First-principles data

| crystal | space group | system | theory | remark | result |
|---|---|---|---|---|---|
| InAu2Pd | #225 | - | r2SCAN meta-GGA | - | density 14.54 g/cm³; mean distance to the nearest neighbour 2.837 Å; lattice constant a 6.551 Å; shortest distance from Au to another atom 2.837 Å |
| tetragonal Ta | #113 | - | r2SCAN meta-GGA | - | mean linear thermal expansion (1000 K) 5.5 ppm/K; mean linear thermal expansion (1300 K) 5.5 ppm/K |
| W2Mo9 | C2/m | - | r2SCAN meta-GGA | - | elastic constant (C11) 486 GPa; elastic constant (C12) 171 GPa; elastic constant (C13) 188 GPa; elastic constant (C22) 502 GPa; elastic constant (C23) 171 GPa; elastic constant (C33) 485 GPa |
| BeZnSn2As4 | I-4 | at 600 K | r2SCAN meta-GGA | - | median free path (heat carriers) 93 nm; median speed (heat carriers) 2.2 km/s; median lifetime (heat carriers) 36 ps |
| LaHS | #194 | - | r2SCAN meta-GGA | - | formation energy -1.9 eV/atom |
| Ir2ZnS4 | #227 | conduction electrons | HSE06 + spin-orbit coupling | - | highest power factor over relaxation time (300 K) 28 ×10¹⁰ W/(m K² s); highest power factor over relaxation time (600 K) 85 ×10¹⁰ W/(m K² s); highest power factor over relaxation time (900 K) 140 ×10¹⁰ W/(m K² s) |
| C14H18O2 | #2 | - | r2SCAN+rVV10 | - | elastic constant (C44) 4.4 GPa; elastic constant (C55) 8.7 GPa; elastic constant (C66) 5.2 GPa; elastic constant (C14) 1.5 GPa; elastic constant (C15) 1.4 GPa; elastic constant (C16) 0.0 GPa |
| AlFe2Mn | #216 | - | HSE06 hybrid DFT | not the ground state; doubtful: it includes the strain energy of another functional's geometry | formation energy -0.1 eV/atom |